- Ga₃AlAs₃P (Amm2): GFN1-xTB (tight binding) cell volume 367.6 Å³, number of formula units Z 2
- ErCl₃ (C2/m): r2SCAN+D4 cell volume 478.6 Å³, number of formula units Z 4, volume per atom 29.91 Å³
- BaIn₂PbO₆ (R3̄): r2SCAN+rVV10 cell volume (hexagonal axes) 520.3 Å³, number of formula units Z 3
- Cu₂GeTe₃ (Imm2): PET-OMat-S (machine-learned potential) cell volume 330.4 Å³, number of formula units Z 2, volume per atom 27.54 Å³
- CdSiMoO₆ (P312): PET-OMat-S+D3(BJ) (machine-learned potential) cell volume 102.5 Å³, number of atoms in the cell 9, volume per atom 11.39 Å³
- CoRuAu (P3m1): r2SCAN cell volume 85.44 Å³, number of atoms in the cell 6
- Pb₃GeSn₂ (P3m1): HSE06 cell volume 217.3 Å³, number of atoms in the cell 6, volume per atom 36.22 Å³
- NaSrHfNbO6 (P4/nmm): HSE06 cell volume 261.0 Å³, number of atoms in the cell 20
- InAl₃N₃As (Pm): PBEsol cell volume 112.9 Å³, number of atoms in the cell 8
- ZnHgS₂ (P4/mmm): PBE cell volume 77.24 Å³, number of formula units Z 1
- PbGe₃SSe₃ (Cm): PBEsol cell volume (Z = 2) 366.5 Å³
- YSc2N3 (C2/m): PET-OMat-S (machine-learned potential) cell volume 303.4 Å³, number of atoms in the cell 24, volume per atom 12.64 Å³
- LaHBrCl (R3m): r2SCAN+rVV10 cell volume (hexagonal axes) 287.9 Å³, number of atoms in the cell 12
- BaInN (P4/nmm): PBEsol cell volume (6 atoms) 138.5 Å³
- Sn₃As₄ (P6₃/m): PBE cell volume (14 atoms) 471.4 Å³
- Al₃GaTe₄ (I4̄2m): LDA cell volume 406.6 Å³, number of formula units Z 2